First-principles data

[HISS] MoRuIrSi3 [Pmm2]: cell volume V (Z = 1) = 92.70 Å³